With r2SCAN+rVV10, we obtain for tellurium trioxide (TeO₃) [C2/m, #12] (at T = 300 K) an ω at 50% κ_ph accumulation of 66 cm⁻¹ and an ω at 90% κ_ph accumulation of 184 cm⁻¹.
Calculations on ytterbium(II) bromide (YbBr₂) [Pbca, #61] (at T = 300 K) with r2SCAN+rVV10 yield an ω at 50% κ_ph accumulation of 28 cm⁻¹ and an ω at 90% κ_ph accumulation of 87 cm⁻¹.
With r2SCAN, we obtain for RbYO₂ [R3̄m, #166] (at T = 300 K) an ω at 50% κ_ph accumulation of 96 cm⁻¹ and an ω at 90% κ_ph accumulation of 221 cm⁻¹.
With r2SCAN+U, we obtain for CrSiF₆ [P1̄, #2] (at T = 300 K) an ω at 50% κ_ph accumulation of 65 cm⁻¹ and an ω at 90% κ_ph accumulation of 339 cm⁻¹.
Calculations on Ti₂CN [P4/mmm, #123] (at T = 300 K) with r2SCAN yield an ω at 50% κ_ph accumulation of 161 cm⁻¹ and an ω at 90% κ_ph accumulation of 303 cm⁻¹.
With r2SCAN+rVV10, we obtain for In4Se3 [Pnnm] (at 300 K) an ω at 50% κ_ph accumulation of 22 cm⁻¹ and an ω at 90% κ_ph accumulation of 68 cm⁻¹.
With r2SCAN+rVV10, we obtain for Mn2Ga2S5 [P-3m1] (at 300 K) an ω at 50% κ_ph accumulation of 52 cm⁻¹ and an ω at 90% κ_ph accumulation of 123 cm⁻¹.
With r2SCAN+rVV10, we obtain for AgMg₂InSe₄ [Cm, #8] (at T = 300 K) an ω at 50% κ_ph accumulation of 52 cm⁻¹ and an ω at 90% κ_ph accumulation of 96 cm⁻¹.
Calculations on Cs₂RbMn₂F₇ [I4/mmm, #139] (at T = 300 K) with r2SCAN+U yield an ω at 50% κ_ph accumulation of 41 cm⁻¹ and an ω at 90% κ_ph accumulation of 221 cm⁻¹.
Calculations on Mg₃B₇O₁₃F [R3c, #161] (at T = 300 K) with r2SCAN yield an ω at 50% κ_ph accumulation of 100 cm⁻¹ and an ω at 90% κ_ph accumulation of 195 cm⁻¹.
Calculations on Sc₃AlO₆ [R3̄, #148] (at T = 300 K) with r2SCAN yield an ω at 50% κ_ph accumulation of 102 cm⁻¹ and an ω at 90% κ_ph accumulation of 240 cm⁻¹.
Calculations on Ba₃Al₂As₄ [Pnma, #62] (at T = 600 K) with r2SCAN+rVV10 yield an ω at 50% κ_ph accumulation of 29 cm⁻¹ and an ω at 90% κ_ph accumulation of 91 cm⁻¹.
Calculations on ordered ZnTe₀.₅Se₀.₅ [R3m, #160] (at T = 600 K) with r2SCAN+rVV10 yield an ω at 50% κ_ph accumulation of 41 cm⁻¹ and an ω at 90% κ_ph accumulation of 82 cm⁻¹.
With r2SCAN+rVV10, we obtain for Cs3In2Cl9 [R-3c] (at 300 K) an ω at 50% κ_ph accumulation of 25 cm⁻¹ and an ω at 90% κ_ph accumulation of 61 cm⁻¹.
With r2SCAN+U, we obtain for manganese aluminum oxide (MnAl₂O₄) [Imma, #74] (at T = 600 K) an ω at 50% κ_ph accumulation of 96 cm⁻¹ and an ω at 90% κ_ph accumulation of 359 cm⁻¹.
Calculations on molybdenum sulfide selenide (MoSeS) [P6̄m2, #187] (at T = 600 K) with r2SCAN+rVV10 yield an ω at 50% κ_ph accumulation of 93 cm⁻¹ and an ω at 90% κ_ph accumulation of 153 cm⁻¹.
With r2SCAN+rVV10, we obtain for In2GeSe [I-42d] (at 600 K) an ω at 50% κ_ph accumulation of 29 cm⁻¹ and an ω at 90% κ_ph accumulation of 79 cm⁻¹.
With r2SCAN+rVV10, we obtain for Ba₂Te₃ [P1̄, #2] (at T = 300 K) an ω at 50% κ_ph accumulation of 27 cm⁻¹ and an ω at 90% κ_ph accumulation of 77 cm⁻¹.
With r2SCAN, we obtain for BeZnSn₂As₄ [I4̄2m, #121] (at T = 600 K) an ω at 50% κ_ph accumulation of 46 cm⁻¹ and an ω at 90% κ_ph accumulation of 93 cm⁻¹.
Calculations on NaEr(SO₄)₂ [P2₁/m, #11] (at T = 300 K) with r2SCAN yield an ω at 50% κ_ph accumulation of 52 cm⁻¹ and an ω at 90% κ_ph accumulation of 188 cm⁻¹.
Calculations on Sr₂(CN₂)F₂ [P3̄m1, #164] (at T = 300 K) with r2SCAN yield an ω at 90% κ_ph accumulation of 158 cm⁻¹.
Calculations on Mg₂TiSiN₄ [Pmn2₁, #31] (at T = 300 K) with r2SCAN yield an ω at 50% κ_ph accumulation of 106 cm⁻¹ and an ω at 90% κ_ph accumulation of 255 cm⁻¹.
Calculations on Ni₂HfSnO₆ [R3, #146] (at T = 600 K) with r2SCAN+U yield an ω at 50% κ_ph accumulation of 60 cm⁻¹ and an ω at 90% κ_ph accumulation of 124 cm⁻¹.
Calculations on Sr3ScP3 [Pnma] (at 600 K) with r2SCAN+rVV10 yield an ω at 50% κ_ph accumulation of 48 cm⁻¹ and an ω at 90% κ_ph accumulation of 148 cm⁻¹.
With r2SCAN, we obtain for MgGa4O7 [C2/c] (at 300 K) an ω at 50% κ_ph accumulation of 68 cm⁻¹ and an ω at 90% κ_ph accumulation of 217 cm⁻¹.
With r2SCAN+U, we obtain for LiCrW2O8 [C2/c] (at 600 K) an ω at 50% κ_ph accumulation of 65 cm⁻¹ and an ω at 90% κ_ph accumulation of 355 cm⁻¹.
With r2SCAN, we obtain for LaHfSbO6 [P-31c] (at 600 K) an ω at 50% κ_ph accumulation of 56 cm⁻¹ and an ω at 90% κ_ph accumulation of 171 cm⁻¹.
With r2SCAN, we obtain for Sr₂ScGaS₅ [Cmc2₁, #36] (at T = 300 K) an ω at 50% κ_ph accumulation of 47 cm⁻¹ and an ω at 90% κ_ph accumulation of 147 cm⁻¹.
With r2SCAN+rVV10, we obtain for HgIn₄As₄Se [R3m, #160] (at T = 600 K) an ω at 50% κ_ph accumulation of 52 cm⁻¹ and an ω at 90% κ_ph accumulation of 106 cm⁻¹.
With r2SCAN, we obtain for AgSiBO₄ [I4̄, #82] (at T = 600 K) an ω at 50% κ_ph accumulation of 130 cm⁻¹ and an ω at 90% κ_ph accumulation of 425 cm⁻¹.
With r2SCAN, we obtain for SrAlRuO6 [P312] (at 300 K) an ω at 50% κ_ph accumulation of 57 cm⁻¹ and an ω at 90% κ_ph accumulation of 182 cm⁻¹.
With r2SCAN+U, we obtain for Mg₂MoO₄ [P4₁22, #91] (at T = 300 K) an ω at 50% κ_ph accumulation of 77 cm⁻¹ and an ω at 90% κ_ph accumulation of 146 cm⁻¹.